Simulation summary

At the DFT (r2SCAN) level, Y2Ag2SeS3 (Cm, monoclinic) shows an elastic constant (C44) of 30.4 GPa, an elastic constant (C55) of 32.3 GPa, an elastic constant (C66) of 25.7 GPa, an elastic constant (C15) of -1.1 GPa, an elastic constant (C25) of -1.4 GPa and an elastic constant (C35) of -1.1 GPa. According to r²SCAN+U, MnTiV2O6 (P1, triclinic) has a mean electron effective mass of 5.90 electron masses. According to DFT (r2SCAN), C15 MgCu2 (remark: without LO-TO splitting) has a highest zone-center phonon frequency of 308 cm⁻¹. According to r²SCAN+rVV10, CeEuP2 (R-3m, rhombohedral) has a theoretical whole band gap of the insulating spin of 0.65 eV.